Computed values

Crystal; Space group; Case; Functional; Phonon contribution to the resistivity at 77 K from Ziman's formula with the r2SCAN functional and any spin-orbit coupling (SOC) correction [μΩ·cm]
D022 TaPt3; -; spin-orbit: if heavy; the Boltzmann equation for a metal (r2SCAN, scaled by Ziman's formula, with PBEsol's spin-orbit correction); 2.50
Hf2ReZn; Fm-3m, No. 225; -; the Boltzmann equation for a metal (r2SCAN, scaled by Ziman's formula, with PBEsol's spin-orbit correction); 3.75